First-principles data

| Crystal | Symmetry | Functional | Remark | Result |
|---|---|---|---|---|
| trigonal MgZn3Se2Te2 | P3m1, no. 156 | r2SCAN | - | cell volume 214.1 Å³; number of atoms in the cell 8; volume per atom 26.76 Å³ |
| cubic NiCu2Al | F-43m, no. 216 | r2SCAN | - | cell volume V 186.4 Å³; number of formula units Z 4; volume per atom 11.65 Å³ |
| monoclinic Fe2IrRh3Pt3 | Cm, no. 8 | PBEsol | not the ground state | unit cell volume 246.5 Å³; number of formula units Z 2 |
| orthorhombic PtNO2F6 | Cmmm, no. 65 | rev-vdW-DF2 | - | unit cell volume (Z = 2) 258.2 Å³; volume per atom 12.91 Å³ |
| tetragonal SrAu2Sn2 | P4/nmm, no. 129 | PBEsol+D3(BJ) | - | volume of the conventional unit cell (Z = 2) 235.9 Å³; volume per atom 23.59 Å³ |
| orthorhombic Sn2SSe3 | Pmn21, no. 31 | PET-OMat-S+D3(BJ) (machine-learned potential) | - | cell volume V 300.4 Å³; number of formula units Z 2 |
| Mo3W5 | Pmm2 | r2SCAN | - | cell volume (8 atoms) 128.4 Å³; volume per atom 16.04 Å³ |
| α-AlH3 | - | optB88-vdW | - | volume of the unit cell (hexagonal axes) 203.8 Å³; number of formula units Z 6 |
| orthorhombic KRb3Cd2Cl4Br4 | Amm2, no. 38 | HSE06 | - | unit cell volume (28 atoms) 944.7 Å³ |
| rhombohedral Ca2TiTa2N5 | R3m, no. 160 | r2SCAN | - | unit cell volume (hexagonal axes) 345.3 Å³; number of formula units Z 3; volume per atom 11.51 Å³ |
| tetragonal Cd3MnFe4Ga4S16 | P-42m, no. 111 | HSE06 | - | cell volume 633.6 Å³; number of atoms in the cell 28 |
| tetragonal SbGa3P4 | I-42m, no. 121 | PBEsol | - | unit cell volume (Z = 2) 355.3 Å³; volume per atom 22.20 Å³ |